Calculated properties

PBEsol predicts that HfZrTiSiO8 in P2 has a static dielectric constant of 18.1.
HSE06 gives gamma-Na2BeF4 in Pnma a theoretical band gap of 9.23 eV.